Simulation summary

compound, space group, system, method, remark, result
K1 Na2 O3 P1 S1, "Cm, no. 8", -1.5% equibiaxial strain in (001), DD-RSH-CAM, -, theoretical direct band gap 7.813 eV
Sr5Au4Sn, P4/mmm, -, r²SCAN, -, visible transmittance T_vis at a film thickness of 10 nm 57 %; hyperbolic spectral bandwidth Δ(ħω) 0.00 eV; mean interband ε″ (800–2500 nm) 19
ordered La3Al0.5In0.5C, "Fm-3m, no. 225", -, LDA, -, V/N 27.1 Å^3/atom
Ce1 O5 V2, "Cmcm, no. 63", -, HSE06, -, theoretical minimum direct energy gap 0.72 eV
Re3 Ta5, "Im-3m, no. 229", -, r²SCAN, -, magnetization M 0.00 Bohr magnetons per atom
Au3 Bi1 O6, "C2/m, no. 12", -, r2SCAN shifted to the HSE06 gap, -, n(0) 2.67; electronic contribution to the dielectric constant 7.11; index of refraction at 589 nm 2.96; birefringence in the long-wavelength limit 0.569; 589 nm birefringence 0.790; direct absorption edge (α = 1 μm⁻¹) 1.84 eV
Ti5AgZn6, Immm, -, r²SCAN, -, elastic tensor component C44 91.0 GPa; elastic tensor component C55 63.5 GPa; elastic tensor component C66 101 GPa
Li2 O7 W2, "P-1, no. 2", -, r²SCAN, -, elastic tensor component C11 140 GPa; elastic tensor component C12 41.1 GPa; elastic tensor component C13 32.6 GPa; elastic tensor component C22 111 GPa; elastic tensor component C23 52.2 GPa; elastic tensor component C33 85.6 GPa
Al3 Gd1 O8 Pb2, "Pn-3m, no. 224", -, r2SCAN and HSE06, -, electronic contribution to the dielectric constant 3.50; ε_ionic 12.3; index of refraction 1.87; linear birefringence 0.000; below-gap reflectance 0.092; electronic contribution to the polarizability 23.1 Å³ per formula unit
Li3 Nd1 Se3, "R-3, no. 148", -, HSE06, 4f levels left out, theoretical minimum direct energy gap 3.55 eV
V5MnRu4, P4/mmm, -, r²SCAN, -, Mn-site V_zz 0.03 ×10²¹ V/m²
Mn1 Te2 Ti6, "P-62m, no. 189", -, r²SCAN, -, Curie temperature 473 K
Au2 Pt3, "P-3m1, no. 164", "+3% equibiaxial strain in (11-20), other strain components zero", r²SCAN, -, average DOS within approximately ±0.2 eV of the Fermi level 0.909 states/eV per atom; energy difference ΔE with respect to the unstrained lattice 37.70 meV atom⁻¹; ⟨σ_∥⟩ (tension positive) 11.45 GPa
Cu1 Sr2 Zn1, "R3m, no. 160", "uniaxially strained by +3.6% along [11-20], zero transverse strain", PET-MAD-S 1.6 (machine-learned potential), -, softest optical mode frequency at q = 0 (negative if unstable) 73.16 cm-1
Co1 Nb1 Si1, "P4/nmm, no. 129", -, r²SCAN, -, shortest Co–Si distance 2.28 Å; shortest Nb–Si distance 2.64 Å
Y3IrAu2Zn3, P-62m, -, r²SCAN, -, ω_p 3.80 eV; √⟨v_F²⟩ 3.78 ×10⁵ m/s; product of resistivity and mean free path 14.1 ×10⁻¹⁶ Ω m²; lowest Drude plasma frequency 3.12 eV; maximum Drude plasma frequency 4.89 eV; ρ_0λ along the best axis 8.96 ×10⁻¹⁶ Ω m²